Simulation summary

Compound, Symmetry, System, Method, Remark, Result
BaRuGa2Al, P4/mmm, -, r²SCAN, -, ⟨ε_2^inter⟩ (800–2500 nm) 7.1
ScHfInAl, P4mm, -, r²SCAN, -, product of resistivity and electron mean free path along the least favourable axis 25.8 ×10⁻¹⁶ Ω m²; current spin polarization 6 %
HfMo, Fd-3m, -, PET-OMAD-S (machine-learned potential), without LO-TO splitting, highest Γ-point phonon frequency 195 1/cm
Sr2Pt3AgGe4, P-4m2, -, r²SCAN, -, density of electronic states at ε_F 0.42 per eV per atom
RuSnSb6, C2/m, -, r²SCAN+rVV10, -, Ru-4d N(E_F) per eV per Ru atom 0.50; Sn-5s N(E_F) per eV per Sn atom 0.15; Sn-5p N(E_F) per eV per Sn atom 0.063; Sb-5s N(E_F) per eV per Sb atom 0.039; Sb-5p N(E_F) per eV per Sb atom 0.23
AlB2-type MgB2, P6/mmm, dilute Ca solute on Mg's site, r²SCAN, with a chemical potential of -0.22 eV for the replaced atom, enthalpy of dissolution of the solute from its elemental form 0.11 eV
hcp Au, -, "+1% uniaxial deformation along [11-20], cell otherwise fixed", r²SCAN, -, lowest zone-center optical phonon frequency (negative if imaginary) 32.40 1/cm
FeAl2, Fd-3m, -, r²SCAN, -, volumetric mass density 4.46 g/cc; formation energy with respect to competing phases 69 meV per atom; cohesive energy per atom 4.13 eV per atom; total DOS at the Fermi energy 0.64 per eV per atom